According to HSE06 hybrid DFT, MgCrF5 (P21/c, No. 14) has a magnitude of the largest Cr magnetic moment within atomic spheres of 2.38 μB. According to r2SCAN shifted to the HSE06 gap, Na2NiSe2 (Cmc21, No. 36) has a long-wavelength limit of the optical refractive index n_∞ of 2.44, an electronic dielectric constant of 5.95, a refractive index at 589 nm of 2.73, a birefringence Δn at long wavelengths of 0.542, a birefringence at 589 nm of 0.740 and a direct absorption onset at α = 1 μm⁻¹ of 2.47 eV. At the r2SCAN+rVV10 level, PtInS4 (P21/m, No. 11) shows an atomic volume of 21.7 Å³ per atom. At the r2SCAN meta-GGA level, BiSc6Se5 (C2/m) shows a shear modulus G of 43.8 GPa, a Young's modulus of elasticity of 112 GPa, a Poisson's ratio σ of 0.27, a crystal density of 5.63 g cm⁻³, an incompressibility K of 82.0 GPa and an elastic anisotropy index Aᵁ of 1.5. According to r2SCAN meta-GGA, AlB2-type tungsten diboride (P6/mmm, No. 191) has a density of states within about 0.4 eV of the Fermi energy of 0.421 states/eV per atom. At the r2SCAN meta-GGA level, CaPd6Ga12 (R-3m, No. 166) shows a volume-specific absorption cross-section σ_abs/V of a small sphere in H₂O (400–700 nm) of 12 μm²/μm³ and a volume-specific absorption cross-section σ_abs/V of a small sphere in H₂O (700–1350 nm) of 3.5 μm²/μm³. According to r2SCAN meta-GGA, Lu4Zr3O12 (P-1) (at 600 K) has an a-axis phonon thermal conductivity κ_ph of 2.5 W/(m K), a b-axis lattice thermal conductivity of 3.0 W/(m K) and a c-axis phonon thermal conductivity k_ph of 2.5 W/(m K). According to r2SCAN+rVV10, Bi2SeS2 (Immm, No. 71) has an E above hull of 81 meV per atom, a cohesive energy per atom of 3.16 eV atom⁻¹, a crystal density of 6.33 g cm⁻³ and a ΔE_f with SOC of -0.243 eV atom⁻¹. At the r2SCAN meta-GGA level, MgCuSn (P63mc) shows a theoretical fundamental gap including spin–orbit effects of 0.00 eV. At the vdW-DF3-opt2 level, FeB-type YPt (Pnma, No. 62) shows an atomic volume of 21.8 Å³ per atom. According to r2SCAN meta-GGA, Ta3O7F (Cmmm, No. 65) has a shear modulus G of 128 GPa, a Young's modulus of elasticity of 330 GPa, a Poisson's ratio σ of 0.29, a crystal density of 8.44 g cm⁻³, an incompressibility K of 254 GPa and an elastic anisotropy index Aᵁ of 1.8. According to PBEsol+DMFT, Ni9In2Sb (P4/mmm) has a maximum long-time d-shell magnetic moment in the paramagnetic phase of 0.199 μB and a maximum equal-time d-shell moment of 1.004 μB. According to r2SCAN meta-GGA, La2Pd3Sn2 (C2/m, No. 12) has a La 5d orbital occupancy per atom of 2.1, a DOS-weighted average of E − E_F over occupied La 5d states of -2.13 eV, a La 4f orbital occupancy per atom of 0.2, a DOS-weighted average of E − E_F over occupied La 4f states of -1.76 eV, a Pd 4d orbital occupancy per atom of 9.3 and a DOS-weighted average of E − E_F over occupied Pd 4d states of -3.03 eV. According to DFT (PBEsol), InGa2AlP4 (P-42m, No. 111) has a lowest optical-branch frequency at the BZ center (negative for an imaginary mode) of 78.23 1/cm. At the r2SCAN+rVV10 with HSE06 band edges level, the tungsten mononitride (0001)/GST(0001) interface (remark: this method failed a lab check: a barrier's change between two metals on one substrate) shows an n-type Schottky barrier height of 0.321 eV and a p-type Schottky barrier height of 0.0119 eV. At the vdW-DF3-opt1 level, BeHg3S4 (P-43m) (remark: doubtful: the gap is so narrow that the bands may be inverted) shows a reciprocal of the direction-averaged inverse hole effective mass of 0.885 m0.